Calculated properties

BaVAs2O8 (P21/c), (100)-oriented surface, outermost layer O, subsurface O, O and BaAs, from the bulk band edges by DFT-HSE06 => surface EA 4.00 eV
Gd3CuO6 (gadolinium copper oxide) (P-1), (110)-oriented surface, t_film = 11.8 Å by DFT-PBEsol (remark: doubtful: the cells may differ in a second way, such as a distortion that only some of them made, so their differences needn't come from the stated change) => surface EA 4.90 eV
Ba8In8O19 (Cm), (110) surface, ending in Ba over O and In2O3, from the bulk band edges by DFT-r2SCAN => surface EA 1.96 eV
LiMgCl2Br (P21/m), (010)-oriented surface, t_film = 9.4 Å by DFT-HSE06 => surface EA 1.98 eV
brookite TiO2 (Pbca), (021) surface, ending in 2 O over Ti2O, from the bulk band edges by DFT-r2SCAN => surface EA 4.92 eV [observed: TiO2 (rutile, P42/mnm): surface electron affinity = 3.9 eV (approximate)]
Rb3NaTiO4 (rubidium sodium titanium oxide) (P21/c), (100)-oriented surface, outermost layer Rb, subsurface O, from the bulk band edges by DFT-HSE06 => surface EA -0.77 eV
Al2BPAs2 (P3m1), (11-20) surface, 5.6 Å film by DFT-r2SCAN => surface EA 4.36 eV
LaNiSb (F-43m), (111) surface, ending in half a plane of La over Ni, from the bulk band edges by DFT-r2SCAN => surface EA 1.52 eV
NaNd2IrO6 (sodium neodymium iridium oxide) (P21/c), (001)-oriented surface, outermost layer 2 O, subsurface NaIr, from the bulk band edges by DFT-r2SCAN (remark: 4f levels left out) => surface EA 4.61 eV
Ba3NbP3O (Pnma), (001)-oriented surface, outermost layer Ba3P, subsurface 2 P, from the bulk band edges by DFT-HSE06 => surface EA 1.75 eV
low-temperature orthorhombic NaCN (Pmmn), (001) surface, 4.9 Å film by DFT-PBEsol => surface EA 2.19 eV
RbH2I3O9 (P1), (001)-oriented surface, outermost layer HO (out of HO2), subsurface O, from the bulk band edges by DFT-HSE06 => surface EA 3.19 eV
Ba3Sc2O6 (barium scandium oxide) (I4/mmm), (001)-oriented surface, outermost layer O, subsurface Ba, from the bulk band edges by DFT-HSE06 => surface EA 1.32 eV
monoclinic copper germanium sulphide (Cc), (11-1)-oriented surface, outermost layer 2 S, subsurface 2 Cu, from the bulk band edges by DFT-HSE06 => surface EA 4.31 eV
Hf2Zr2TiSe10 (Cm), sheet, 1 layer by optPBE-vdW => surface EA 5.40 eV
Ba3Sb4 (barium antimonide) (Fdd2), (130)-oriented surface, outermost layer 0.5 Ba (out of 3 Ba), subsurface a half-occupied layer of Sb, a half-occupied layer of Sb and Sb, from the bulk band edges by r2SCAN+rVV10 => surface EA 3.20 eV
Ba6Mg7F26 (barium magnesium fluoride) (Immm), (011)-oriented surface, outermost layer 2 F (out of BaF2), subsurface 2 Mg, from the bulk band edges by DFT-r2SCAN => surface EA 0.56 eV
IrPTe (Pca21), (010)-oriented surface, t_film = 6.1 Å by DFT (LDA) => surface EA 4.49 eV
cadmium metagermanate ilmenite (R-3), (01-12)-oriented surface, outermost layer O, subsurface CdO, from the bulk band edges by DFT-HSE06 => surface EA 4.34 eV
Ca5(BO3)3F (Cm), (11-1)-oriented surface, outermost layer Ca, subsurface O, from the bulk band edges by DFT-r2SCAN => surface EA -0.11 eV
Tl2Se5 (thallium selenide) (C2/m), (010)-oriented surface, t_film = 12.3 Å by DFT-HSE06 => surface EA 3.82 eV
Na5GaGe2 (sodium gallium germanide) (P21/m), (001)-oriented surface, t_film = 8.1 Å by DFT-r2SCAN => surface EA 2.08 eV
trirutile nickel tantalate, (100)-oriented surface, t_film = 7.1 Å by DFT-PBEsol => surface EA 6.36 eV
Zn3SSe2 (Cc), (010)-oriented surface, t_film = 5.9 Å by DFT-HSE06 => surface EA 3.30 eV
SrSc2O4 (Pnma), (101) surface, ending in O over ScO, half a plane of O and SrO, from the bulk band edges by DFT-r2SCAN => surface EA 2.61 eV
ordered Mg0.4Cd0.6S (Imm2), (100)-oriented surface, t_film = 8.1 Å by DFT (LDA) => surface EA 4.27 eV
Tl5Te2Cl (I4/mcm), (110)-oriented surface, outermost layer a half-occupied layer of Tl4Te2, subsurface 2 Tl, from the bulk band edges by r2SCAN+rVV10 => surface EA 4.04 eV
LaFAt2 (R3m), sheet, 3 layers by HSE06+D3 (remark: doubtful: the result may have an error that comes from the set-up or the analysis) => surface EA 3.22 eV
Bi2Sb2S3Te3, two-dimensional crystal by DFT-PBEsol => EA 4.96 eV
BaMg2P2 (barium magnesium phosphide) (P-3m1), (10-11)-oriented surface, outermost layer Mg, subsurface P, from the bulk band edges by DFT-HSE06 => surface EA 2.14 eV
Ge2SnF8 (C2/m), sheet, 2 layers by optB88-vdW => surface EA 3.80 eV
AgPdAuF6 (silver palladium gold fluoride) (P42nm), (100)-oriented surface, outermost layer F, subsurface 2 F, from the bulk band edges by DFT-HSE06 => surface EA 6.72 eV